First-principles data

Formula, Symmetry, Functional, Result
InAl2C, "P6_3/mmc, no. 194", PBEsol+D3(BJ), unit cell volume 114.0 Å³; number of formula units Z 2
Ba2SrCaTi4O12, I4/mmm, rigid-ion Morse (force field), unit cell volume (40 atoms) 491.3 Å³
Ba4CaTe5, "R-3m, no. 166", PET-OMat-S (machine-learned potential), unit cell volume (hexagonal axes) 1261 Å³; number of formula units Z 3
TlFe2F7, "P2_1, no. 4", r2SCAN+U, unit cell volume (20 atoms) 311.6 Å³; volume per atom 15.58 Å³
BaZnGa2Ge, "C2, no. 5", DFT-PBEsol, unit cell volume (Z = 6) 651.7 Å³
La7B, Cmcm, DFT (r2SCAN), unit cell volume 1075 Å³; number of formula units Z 4
Al6P3As2Sb, "Pmm2, no. 25", HSEsol, unit cell volume 267.2 Å³; number of formula units Z 1
CCl3F3Ge, "C2/m, no. 12", r2SCAN+D3(BJ), unit cell volume 693.8 Å³; number of atoms in the cell 32; volume per atom 21.68 Å³